When Sr2Mg2Au [C2/c] is calculated with r2SCAN meta-GGA, the strontium electric field gradient (Vzz) is 1.32 ×10²¹ V/m², the EFG asymmetry parameter η at the Sr site is 0.82, the Sr quadrupolar coupling constant CQ (absolute value) is 9.74 MHz, the highest-frequency Sr NQR line is 1.53 MHz, the magnesium electric field gradient (Vzz) is 0.97 ×10²¹ V/m² and the EFG asymmetry parameter η at the Mg site is 0.46.
When CaAu2Si [Cmcm] is calculated with r2SCAN meta-GGA, the calcium electric field gradient (Vzz) is -1.30 ×10²¹ V/m², the EFG asymmetry parameter η at the Ca site is 0.60, the Ca quadrupolar coupling constant CQ (absolute value) is 1.28 MHz, the highest-frequency Ca NQR line is 0.265 MHz and the silicon electric field gradient (Vzz) is 1.41 ×10²¹ V/m².
When SrAlPuO6 [P-31c] is calculated with r²SCAN+U, the strontium electric field gradient (Vzz) is -5.62 ×10²¹ V/m², the EFG asymmetry parameter η at the Sr site is 0.00, the Sr quadrupolar coupling constant CQ (absolute value) is 41.5 MHz, the highest-frequency Sr NQR line is 6.91 MHz, the aluminum electric field gradient (Vzz) is -0.173 ×10²¹ V/m² and the EFG asymmetry parameter η at the Al site is 0.00.
When Ag3Mg2SbO6 [P3_112] is calculated with r2SCAN meta-GGA, the antimony electric field gradient (Vzz) is 4.87 ×10²¹ V/m², the EFG asymmetry parameter η at the Sb site is 0.01, the Sb quadrupolar coupling constant CQ (absolute value) is 63.9 MHz and the highest-frequency Sb NQR line is 19.2 MHz.